First-principles data

r²SCAN gives MnNi3Al4 [P4/mmm, no. 123] a hyperbolic window width of 0.00 eV and an average interband contribution to Im(ε) in the 800–2500 nm range of 28.

r²SCAN predicts that Sr2RuZn6 [P-3m1] has a hyperbolic window width of 0.00 eV and an average interband contribution to Im(ε) in the 800–2500 nm range of 45.

r²SCAN predicts that Mg2Au2Sn [P4/mbm] has a hyperbolic window width of 0.00 eV and an average interband contribution to Im(ε) in the 800–2500 nm range of 54.

r²SCAN gives YScPd2Ga2 [P-3m1, no. 164] a hyperbolic window width of 0.00 eV and an average interband contribution to Im(ε) in the 800–2500 nm range of 28.

r²SCAN gives Ca3Au2Ga9 [Immm, no. 71] a hyperbolic window width of 0.00 eV and an average interband contribution to Im(ε) in the 800–2500 nm range of 46.

r²SCAN predicts that YNi2Zn [P63/mmc] has a hyperbolic window width of 0.00 eV and an average interband contribution to Im(ε) in the 800–2500 nm range of 35.

r²SCAN gives MgCoAl5 [P4/mmm, no. 123] a hyperbolic window width of 0.00 eV and an average interband contribution to Im(ε) in the 800–2500 nm range of 45.

r2SCAN+rVV10 gives LaAsTe [P4/nmm] a hyperbolic window width of 0.52 eV and an average interband contribution to Im(ε) in the 800–2500 nm range of 14.

r²SCAN gives ScNb5 [Cmmm, no. 65] a hyperbolic window width of 0.00 eV and an average interband contribution to Im(ε) in the 800–2500 nm range of 54.

r²SCAN gives CaNbAl11 [C2/m] a hyperbolic window width of 0.00 eV and an average interband contribution to Im(ε) in the 800–2500 nm range of 63.

r²SCAN predicts that Cu5In [C2/m, no. 12] has a hyperbolic window width of 0.00 eV and an average interband contribution to Im(ε) in the 800–2500 nm range of 6.8.

r²SCAN gives Sc5ZrN4 [C2/m] a hyperbolic window width of 0.00 eV and an average interband contribution to Im(ε) in the 800–2500 nm range of 25.

r²SCAN gives Sr2PdZn2 [C2/m, no. 12] a hyperbolic window width of 0.00 eV and an average interband contribution to Im(ε) in the 800–2500 nm range of 35.

r²SCAN predicts that Sr2Ag3In4Ga [P-4m2, no. 115] has a hyperbolic window width of 0.00 eV and an average interband contribution to Im(ε) in the 800–2500 nm range of 35.

r²SCAN gives Mg3Hg [P6_3/mmc, no. 194] a hyperbolic window width of 0.00 eV and an average interband contribution to Im(ε) in the 800–2500 nm range of 31.

r²SCAN predicts that Cu8Ge2As [Immm, no. 71] has a hyperbolic window width of 0.00 eV and an average interband contribution to Im(ε) in the 800–2500 nm range of 31.

r2SCAN+rVV10 predicts that SrSbF [P21/m] has a hyperbolic window width of 1.64 eV and an average interband contribution to Im(ε) in the 800–2500 nm range of 32.

r²SCAN gives Mg2RhPt3Si4 [P-4m2] a hyperbolic window width of 0.00 eV and an average interband contribution to Im(ε) in the 800–2500 nm range of 36.

r²SCAN gives La2PtIn [Cmcm, no. 63] a hyperbolic window width of 0.00 eV and an average interband contribution to Im(ε) in the 800–2500 nm range of 38.

r²SCAN predicts that ScZn11Al [C2/m, no. 12] has a hyperbolic window width of 0.00 eV and an average interband contribution to Im(ε) in the 800–2500 nm range of 41.

r²SCAN predicts that Y2Au4Ga3Al [P-4m2, no. 115] has a hyperbolic window width of 0.00 eV and an average interband contribution to Im(ε) in the 800–2500 nm range of 25.

r²SCAN predicts that MgNiGe [I4/mmm] has a hyperbolic window width of 0.00 eV and an average interband contribution to Im(ε) in the 800–2500 nm range of 24.

r2SCAN+rVV10 predicts that BaScPt [P4/nmm, no. 129] has a hyperbolic window width of 0.00 eV and an average interband contribution to Im(ε) in the 800–2500 nm range of 25.

r²SCAN gives Ag5Zn4Al [P4/mmm, no. 123] a hyperbolic window width of 0.00 eV and an average interband contribution to Im(ε) in the 800–2500 nm range of 12.